Calculated properties

Formula & Symmetry & Case & Theory & Remark & Result \\
\hline
Ir$_{4}$Mo$_{5}$Ni & P4/mmm & - & r²SCAN & - & lightness (L*) 83; color coordinate a* 1; b* -1; chroma (C*$_{ab}$) 2 \\
AgAl2AsSe2 & I-4m2 & - & MS0 & - & computed minimum direct band gap 1.435 eV \\
C$_{6}$H$_{4}$CuN$_{5}$ & P$\bar{1}$ & - & r2SCAN+rVV10 & - & bulk modulus K 24 GPa \\
Sb$_{4}$Te$_{3}$ & C2/m & P dopant on a Te site (P$_{Te}$) (site 2 of 3), substituted fraction x = 1/18 & PET-OMAD-S+D3(BJ) (machine-learned potential) & - & substitution energy 0.59 eV \\
PScSe$_{4}$ & C2/m & - & r2SCAN+rVV10 & - & electron occupation of the 3d subshell per scandium atom 1.6; electron occupation of the 3p subshell per phosphorus atom 2.9; electron occupation of the 4p subshell per selenium atom 4.5; Se 4p-band center vs. VBM (occupied states) -2.31 eV \\
Hg$_{2}$I$_{4}$InRb & P1 & - & r2SCAN+rVV10 & - & Rb-site V$_{zz}$ -2.05 ×10²¹ V/m²; EFG asymmetry (Rb) 0.89; magnitude of C$_{Q}$(Rb) 6.61 MHz; position of the highest-frequency peak in the rubidium NQR spectrum 3.72 MHz; In-site V$_{zz}$ -3.54 ×10²¹ V/m²; EFG asymmetry (In) 0.69 \\
Co$_{2}$InNb$_{2}$ & P4/mbm & - & r²SCAN & - & slope of ln(magnetic moment) vs. ln(volume) 2.46; modulus of hydrostatic compression 172 GPa \\
indium sulphide & I4$_{1}$md & conduction electrons & HSE06 with spin–orbit coupling & - & maximum power factor per unit relaxation time (PF/τ) at room temperature 2.2 ×10¹⁰ W/(m K² s); maximum power factor per unit relaxation time (PF/τ) at 600 K 6.0 ×10¹⁰ W/(m K² s); maximum power factor per unit relaxation time (PF/τ) at 900 K 11 ×10¹⁰ W/(m K² s) \\
BaH$_{8}$Mg$_{2}$Rh & P$\bar{3}$m1 & - & r²SCAN & - & formation energy -0.44 eV atom⁻¹ \\
Mo$_{3}$N$_{4}$W & P$\bar{3}$m1 & - & GGA-PBEsol & - & mean atomic volume 9.8 A^3/atom \\
O$_{2}$Y & P$\bar{1}$ & - & r²SCAN & - & single-axis rms displacement u$_{rms}$ (Y, 0 K) 0.035 Å; single-axis rms displacement u$_{rms}$ (O, 0 K) 0.060 Å \\
Ge3Si4C7 & R3m & - & GGA-PBEsol & - & polycrystalline transverse sound velocity 6.157 km/s; Debye temperature (elastic) 908.1 K \\
Cr$_{2}$In$_{5}$Ti$_{4}$ & P2/m & - & r²SCAN & - & DOS(E$_{F}$) 0.45 per eV per atom \\
CsAgCl2 & Cmcm & interstitial Cl & r2SCAN+rVV10 with HSE06 band edges & further charges may be stable & ZPL energy for electron capture by the 0 charge state 2.07 eV; d$_{FC}$ (electron capture, initial charge state 0) 0.84 eV; mean phonon energy ħω for electron capture at q = 0 25 meV; lower bound to the Huang-Rhys S factor for electron capture at a centre in charge state 0 33.7; classical CC-diagram barrier to nonradiative electron trapping by a defect of charge 0 0.44 eV; vertical emission energy for radiative electron capture by the 0 state 1.22 eV \\
Li2SrSiO4 & I-42m & - & HISS & - & computed band-gap energy 8.04 eV \\
HfRuZr & I4mm & - & r²SCAN & - & electron population outside the atomic regions per formula unit 0.08 \\
BiCa$_{2}$(001) surface & I4/mmm & - & r2SCAN+rVV10 & - & surface formation energy 0.58 J m-2 \\
NbNi$_{2}$Pd$_{3}$ & Cmmm & - & r²SCAN & - & lightness (L*) 83; color coordinate a* -3; b* -2; chroma (C*$_{ab}$) 3 \\
pyrochlore Nd$_{2}$O$_{7}$Pt$_{2}$(331) surface & - & terminated by O over 2 Pt (out of NdPt$_{3}$), O and O, from the bulk band edges & r²SCAN & 4f levels left out & surface electron affinity (EA) 4.22 eV \\
BNa$_{6}$O$_{8}$P$_{3}$ & Imm2 & - & r2SCAN with independent particles and HSE06's gap, where absorption reaches 1 per μm & - & threshold energy hν for an absorption coefficient of 1 per micron 1.30 eV \\
Rb3Mo2Br9 & P63/mmc & - & r2SCAN+U+rVV10 & - & ratio of bulk to shear moduli (K/G) 3.64; compressional wave velocity 2.27 km/s; shear sound velocity 1.02 km/s; mean acoustic wave velocity 1.15 km/s; Debye characteristic temperature 108 K; κ$_{min}$ 0.24 W m-1 K-1 \\
I-42m Cu2ZnGeSe4(001) on Fd-3m Si(110), fit 2 & - & - & r2SCAN+rVV10 & - & W$_{sep}$ 1.02 J m-2; minimum interfacial distance 2.34 Å; interface dipole potential -0.389 eV \\
FeCoSi & Pnma & - & HISS & - & computed band-gap energy 0.00 eV \\
TmMg (111)/FeSn (0001) stack & - & - & r2SCAN+rVV10 & - & W$_{sep}$ 3.48 J m-2; minimum interfacial distance 2.94 Å; contact potential difference -1.81 eV \\
A-type lanthanum(III) oxide & - & P interstitial (P$_{i}$), at the chemical potential limit most favorable to the defect & r2SCAN with HSE06 band edges & - & formation energy (charge +5, Fermi level at VBM) -9.60 eV; formation energy (charge +4, Fermi level at VBM) -6.74 eV; formation energy (charge +3, Fermi level at VBM) -5.41 eV; formation energy (charge +1, Fermi level at VBM) 1.79 eV; formation energy (charge 0, Fermi level at VBM) 4.79 eV; formation energy (charge -1, Fermi level at VBM) 7.28 eV \\
GaICl & C2/m & - & r2SCAN+rVV10 & - & m* of holes at 8° from the a-axis 0.48 m₀; hole effective mass perpendicular to that direction 2.2 m₀ \\
BaLa$_{2}$O$_{5}$Pd & P4/mbm & conduction electrons & r2SCAN with spin–orbit coupling & The electrons are so heavy that they may hop rather than move in bands, which the calculation assumes & maximum power factor per unit relaxation time (PF/τ) at room temperature 15 ×10¹⁰ W/(m K² s); maximum power factor per unit relaxation time (PF/τ) at 600 K 11 ×10¹⁰ W/(m K² s); maximum power factor per unit relaxation time (PF/τ) at 900 K 8.6 ×10¹⁰ W/(m K² s) \\
Li$_{3}$Sc$_{2}$Se$_{6}$Tb & C2/m & - & r²SCAN & - & Sc-site V$_{zz}$ -0.191 ×10²¹ V/m²; EFG asymmetry (Sc) 0.43; magnitude of C$_{Q}$(Sc) 1.02 MHz; position of the highest-frequency peak in the scandium NQR spectrum 0.214 MHz \\
Al$_{5}$CuIr$_{4}$ & P4/mmm & - & r²SCAN & - & volume-specific absorption cross-section σ$_{abs}$/V of a small sphere in H₂O (400–700 nm) 18 μm²/μm³; volume-specific absorption cross-section σ$_{abs}$/V of a small sphere in H₂O (700–1350 nm) 4.6 μm²/μm³ \\
C14H12N2O6Zn & C2/c & - & r2SCAN+rVV10 & - & stiffness coefficient c$_{44}$ 7.7 GPa; stiffness coefficient c$_{55}$ 8.7 GPa; stiffness coefficient c$_{66}$ 19.9 GPa; stiffness coefficient c$_{15}$ -4.5 GPa; stiffness coefficient c$_{25}$ -5.8 GPa; stiffness coefficient c$_{35}$ 4.1 GPa \\
gold monofluoride & Pnma & - & r2SCAN+rVV10 & - & ρλ along the worst axis 642 ×10⁻¹⁶ Ω m² \\
AlBaCuF$_{6}$ & P312 & under 1.5 GPa pressure & G0W0+BSE & - & lowest direct exciton binding energy 2.846 eV \\